Calculated properties

| formula | space group | functional | result |
|---|---|---|---|
| BaEr₂S₄ | Pnma | r²SCAN | EFG tensor eigenvalue V_zz for Ba 4.41 ×10²¹ V/m²; η_Q(Ba) 0.66; Ba quadrupolar coupling magnitude 25.1 MHz; highest nuclear quadrupole resonance frequency of barium 13.5 MHz |
| Sr₈Sb₅At | I4̄ | r2SCAN+rVV10 | EFG tensor eigenvalue V_zz for At 4.40 ×10²¹ V/m²; η_Q(At) 0.00 |
| In₃Sn₂Bi₂ | Immm | r2SCAN+rVV10 | EFG tensor eigenvalue V_zz for Sn 4.55 ×10²¹ V/m²; η_Q(Sn) 0.04; EFG tensor eigenvalue V_zz for Bi -9.02 ×10²¹ V/m²; η_Q(Bi) 0.28; Bi quadrupolar coupling magnitude 92.1 MHz; highest nuclear quadrupole resonance frequency of bismuth 15.2 MHz |
| RbPbCo₂Br₈ | R3̄ | r2SCAN+U+rVV10 | EFG tensor eigenvalue V_zz for Co -1.25 ×10²¹ V/m²; η_Q(Co) 0.78; Co quadrupolar coupling magnitude 12.6 MHz; highest nuclear quadrupole resonance frequency of cobalt 2.54 MHz |